| Crystal | Space group | Functional | Result |
|---|---|---|---|
| K2WO3S | C2/m | r²SCAN | field gradient Vzz (W) 9.32 ×10²¹ V/m²; field gradient's asymmetry (W) 0.06; field gradient Vzz (S) 4.67 ×10²¹ V/m²; field gradient's asymmetry (S) 0.17; quadrupole coupling size (S) 7.83 MHz; highest NQR line (S) 3.93 MHz |
| V3S4 | P63/m | r²SCAN | field gradient Vzz (V) -3.37 ×10²¹ V/m²; field gradient's asymmetry (V) 0.53; quadrupole coupling size (V) 4.23 MHz; highest NQR line (V) 0.880 MHz |
| AuRhTeO6 | P-31c | r²SCAN | field gradient Vzz (Rh) -7.19 ×10²¹ V/m²; field gradient's asymmetry (Rh) 0.00; field gradient Vzz (Te) 6.56 ×10²¹ V/m²; field gradient's asymmetry (Te) 0.00; field gradient Vzz (O) -13.7 ×10²¹ V/m²; field gradient's asymmetry (O) 0.34 |
| BaNiIn2 | Cmcm | r²SCAN | field gradient Vzz (Ba) 10.9 ×10²¹ V/m²; field gradient's asymmetry (Ba) 0.56; quadrupole coupling size (Ba) 61.9 MHz; highest NQR line (Ba) 32.6 MHz; field gradient Vzz (Ni) -1.89 ×10²¹ V/m²; field gradient's asymmetry (Ni) 0.80 |
| Pt4Ag | Immm | r²SCAN | field gradient Vzz (Ag) 2.56 ×10²¹ V/m²; field gradient's asymmetry (Ag) 0.60 |
| YNiRu2Ga4 | R-3m | r²SCAN | field gradient Vzz (Ru) 0.37 ×10²¹ V/m²; field gradient's asymmetry (Ru) 0.00; quadrupole coupling size (Ru) 4.10 MHz; highest NQR line (Ru) 1.23 MHz |
| Mn3W(PO4)6 | R3 | r2SCAN+U | field gradient Vzz (W) -0.77 ×10²¹ V/m²; field gradient's asymmetry (W) 0.00 |
| RbTl2TaCl8 | P2/m | r2SCAN+rVV10 | field gradient Vzz (Rb) -4.35 ×10²¹ V/m²; field gradient's asymmetry (Rb) 0.04; quadrupole coupling size (Rb) 14.0 MHz; highest NQR line (Rb) 7.02 MHz; field gradient Vzz (Tl) 19.6 ×10²¹ V/m²; field gradient's asymmetry (Tl) 0.66 |